Simulation summary

When CaReH9 (P63/mmc) is calculated with GGA-PBE, the unit cell volume (Z = 2) is 184.0 Å³. We ran r²SCAN on intermetallic Ba2Zn3In5 (P-4m2) and found that its conventional cell volume (10 atoms) is 267.0 Å³. We ran optB86b-vdW on potassium indium selenide (KInSe2) (C2/c) and found that its volume of the unit cell is 2031 Å³ and its number of atoms in the cell is 64. We ran r²SCAN on intermetallic YCo2In (Pmma) and found that its unit cell volume is 145.2 Å³, its number of formula units Z is 2 and its volume per atom is 18.15 Å³. We ran r2SCAN+rVV10 on GePS (C2) and found that its unit cell volume (24 atoms) is 556.1 Å³. We ran AM05 on ordered Hf0.5Zr0.5O2 (P-4m2) and found that its cell volume is 66.36 Å³ and its number of atoms in the cell is 6. When CsPO2S (P2_1/c) is calculated with r²SCAN, the cell volume V is 1455 Å³ and the number of atoms in the cell is 60. When mercury indium aluminum telluride (HgInAlTe4) (I-4) is calculated with HSE, the volume of the unit cell is 480.1 Å³ and the number of formula units Z is 2. We ran HSEsol on intermetallic MgCu2Zn3 (Cmmm) and found that its cell volume V is 177.7 Å³ and its number of formula units Z is 2. When lithium copper indium telluride (LiCuIn2Te4) (I-4) is calculated with PBE+D3(BJ), the unit cell volume is 497.4 Å³ and the number of formula units Z is 2. When La2PdAgO6 (R-3) is calculated with GGA-PBEsol, the unit cell volume (hexagonal axes) is 390.6 Å³ and the number of formula units Z is 3. We ran GGA-PBEsol on In3Ga3Sb5P (P31m) and found that its unit cell volume is 358.4 Å³, its number of atoms in the cell is 12 and its volume per atom is 29.87 Å³. When cesium selenide (Cs2Se) (P6_3/mmc) is calculated with GGA-PBEsol, the unit-cell volume is 237.4 Å³, the number of atoms in the cell is 6 and the volume per atom is 39.56 Å³. We ran r²SCAN on rubidium scandium zirconium oxide (RbScZr2O6) (P-31m) and found that its volume of the conventional unit cell (10 atoms) is 184.0 Å³. We ran r2SCAN+rVV10 on RbSe3S (P-1) and found that its volume of the conventional unit cell is 315.5 Å³, its number of atoms in the cell is 10 and its volume per atom is 31.55 Å³. We ran r²SCAN on zirconium tungsten nitride (ZrWN) (Imma) and found that its unit-cell volume (Z = 4) is 162.5 Å³. When calcium magnesium palladium oxide (Ca7Mg4PdO12) (P3m1) is calculated with PBE0, the unit-cell volume (Z = 1) is 288.7 Å³. We ran GGA-PBEsol on lead cadmium tin selenide (PbCdSnSe3) (Imm2) and found that its unit cell volume is 309.3 Å³ and its number of formula units Z is 2. We ran GGA-PBE on PdAuGe2 (Pmn21) and found that its volume of the unit cell (Z = 2) is 146.3 Å³. We ran r²SCAN on tungsten oxide (WO2) (I4/m) and found that its unit-cell volume is 905.8 Å³ and its number of atoms in the cell is 72. We ran GGA-PBEsol on Y8ON (C2) and found that its unit cell volume is 554.0 Å³, its number of formula units Z is 2 and its volume per atom is 27.70 Å³. When LaRhAsO (P4/nmm) is calculated with GGA-PBEsol, the volume of the unit cell (8 atoms) is 140.9 Å³ and the volume per atom is 17.62 Å³. When intermetallic Sc2Co17 (R-3m) is calculated with r²SCAN, the volume of the unit cell (hexagonal axes) is 688.0 Å³, the number of formula units Z is 3 and the volume per atom is 12.07 Å³. We ran r²SCAN on cesium lithium cadmium fluoride (Cs2Li2CdF6) (C2/m) and found that its unit cell volume is 381.0 Å³ and its number of formula units Z is 2. When CaZnO2 (P-4m2) is calculated with LDA, the unit cell volume is 49.84 Å³ and the number of atoms in the cell is 4. We ran PET-OMAD-S (machine-learned potential) on Mg4Te3Se (Pmm2) and found that its unit cell volume is 251.0 Å³, its number of atoms in the cell is 8 and its volume per atom is 31.38 Å³. We ran GGA-PBEsol on silver tantalum niobium antimonide (AgTaNbSb3) (I2_12_12_1) and found that its unit cell volume (Z = 4) is 489.0 Å³ and its volume per atom is 20.38 Å³. We ran r2SCAN+D4 on GaAl4N5 (I4/m) and found that its unit cell volume (20 atoms) is 167.8 Å³ and its volume per atom is 8.388 Å³. We ran PET-OMAD-S (machine-learned potential) on indium nitride (InN) and found that its volume of the unit cell is 62.12 Å³ and its number of atoms in the cell is 4. We ran GGA-PBEsol on SrNa2SiSSe3 (Cm) and found that its unit cell volume is 379.3 Å³ and its number of atoms in the cell is 16. When Pd3Lu (Pm-3m) is calculated with rev-vdW-DF2, the cell volume (Z = 1) is 66.62 Å³. We ran GGA-PBEsol on hafnium titanium chromium carbide (Hf2TiCrC4) (C2/m) and found that its volume of the unit cell is 170.3 Å³ and its number of formula units Z is 2.